Crystal; Symmetry; Method; Remark; Total magnetic moment [μB per formula unit]
Ba3Mg2; P-3m1; r2SCAN meta-GGA; -; 0.57
HgGa2SeS3; P1; HSE06+D3; -; 0.00
hexagonal Na2ThH6; P-62m, no. 189; r2SCAN meta-GGA; -; 0.00
trigonal CoPt2Cu2; P-3m1, no. 164; OFR2; another spin order may be lower; 2.21
monoclinic Ba5YO6; C2/m, no. 12; r2SCAN meta-GGA; -; 0.00
rhombohedral AlSi3C3N; R3m, no. 160; HSE06 hybrid DFT; -; 0.00
tetragonal In2MoO6; P42/mnm, no. 136; r2SCAN+rVV10; -; 0.00
cubic ScPtC; F-43m, no. 216; r2SCAN meta-GGA; -; 0.00
Y2ZnAs4; P-4m2; DFT (PBEsol); -; 0.00
tetragonal MnNiP; P4/nmm, no. 129; MS-B86bl; other calculations of this phase find no net moment; 3.56
Zr2TiVSb2; P-4m2; r2SCAN meta-GGA; the magnetic order is undecided; 0.34
rhombohedral (CH4)3(S6); R3, no. 146; r2SCAN+rVV10; -; 0.00
TlSe-type KInS2; -; r2SCAN meta-GGA; -; 0.00
rhombohedral V2Te3; R-3, no. 148; DFT (PBE); another spin order may be lower; 4.03
trigonal ZrNb2; P-3m1, no. 164; r2SCAN+rVV10; -; 0.00
trigonal NaSbTeO6; P312, no. 149; r2SCAN meta-GGA; -; 0.00
β-thorium silicate; -; r2SCAN+rVV10; -; 0.00
As2FeGaO6; R3m; DFT-LDA; not the ground state; 5.0
triclinic LiY2TeBr5; P1, no. 1; rev-vdW-DF2; -; 0.00
A15 Mo3Ir; -; DFT (PBEsol); -; 0.00
tetragonal NpRh2Ge2; I4/mmm, no. 139; BEEF-vdW; doubtful: the cell isn't fully relaxed; 4.35
orthorhombic GdCuAl2; Cmmm, no. 65; r2SCAN meta-GGA; -; 0.00
triclinic Ca2Cu2Te3; P-1, no. 2; r2SCAN meta-GGA; -; 0.00
cubic SRO; -; r2SCAN meta-GGA; -; 2.11